Simulation summary

| Formula | Space group | Case | Functional | Remark | Result |
|---|---|---|---|---|---|
| Bi2WSc6 | P-62m | - | r2SCAN | - | absorption of a small sphere in water (400 to 700 nm) 14 μm²/μm³; absorption of a small sphere in water (700 to 1350 nm) 3.9 μm²/μm³ |
| RaHfF6 | R-3m | - | r²SCAN with spin–orbit coupling | - | valence spin splitting 0.00 meV; valence spin splitting coefficient α 0.00 eV Å; conduction spin splitting 0.00 meV; conduction spin splitting coefficient α 0.00 eV Å |
| scheelite-type CaSeO4 | - | Li-for-Ca substitution (LiCa), host decomposition products as atomic reservoirs | r²SCAN with HSE06 band edges | - | formation energy with Fermi level in mid gap 1.00 eV |
| Al4Ca2Se3S5 | P1 | - | r2SCAN | - | volume 23 Å³ per atom |
| MgCaBaF6 | P-31c | - | r2SCAN | - | bulk over shear modulus 2.62; longitudinal sound speed 5.02 km/s; transverse sound speed 2.53 km/s; mean sound speed 2.83 km/s; Debye temperature 330 K; minimum lattice thermal conductivity 0.86 W/(m K) |
| Na2PuCl5 | Cmcm | - | r²SCAN+U | - | net magnetic moment 0.6 μB per atom |
| GaCuBa | P-6m2 | - | r2SCAN | - | density of states within about 0.2 eV of the Fermi level 1.002 states/eV per atom; mean Fermi velocity 3.501 10⁵ m/s; Drude plasma energy (mean over directions) 4.183 eV; Drude plasma energy (in the basal plane) 4.292 eV; Drude plasma energy (along c) 3.957 eV; resistivity times mean free path, ρλ (mean over directions) 13.40 10⁻¹⁶ Ω m² |
| PdWZr2 | P4/mmm | - | r2SCAN | - | states at Fermi level with spin-orbit coupling 0.63 per eV per atom |
| VTiZr2N4 | P3m1 | - | PET-OMat-S (machine-learned potential) | - | lowest optical phonon at the zone centre (negative if imaginary) 104.0 cm⁻¹ |
| PaIrPd2 | P4/mmm | - | r2SCAN | - | permittivity at 633 nm (ε1) 21; permittivity at 633 nm (ε2) 25 |
| SnAlAg2Co4 | P4/mmm | SL with (m, n) = (1, 1) | MACE-MPA-0 (machine-learned potential) | doubtful: it relaxed to a cell whose proportions differ from the given one's by over 8% | shear modulus (Hill average) 37.46 GPa; Young's modulus (Hill average) 102.5 GPa; elastic constant C11 207.6 GPa; elastic constant C12 50.90 GPa; elastic constant C13 132.1 GPa; elastic constant C33 142.3 GPa |
| β-Ga2O3 | - | Ge–N defect pair (GeGa–NO) | PBE0 | Ge_Ga–N_O(+5) is lower with its parts further apart; Ge_Ga–N_O(+5) may not be converged; the host may rearrange around Ge_Ga–N_O(+3) | transition level above valence band (+5/+3) 0.94 eV |